Compound; Space group; Method; Remark; Result
K2Pb2Te3; C2/c; r2SCAN+rVV10; -; "cell volume 1085 Å³; number of atoms in the cell 28; volume per atom 38.74 Å³"
ZrSn(BO3)2; No. 148; r2SCAN+rVV10; -; cell volume (hexagonal axes, 30 atoms) 360.3 Å³
Hf2VCN2; Imm2; PET-OMat-S (machine-learned potential); not the ground state; "cell volume 133.1 Å³; number of formula units Z 2; volume per atom 11.09 Å³"
Li2Pd4BiAsO8; No. 99; DFT (PBE); -; "cell volume 212.0 Å³; number of formula units Z 1"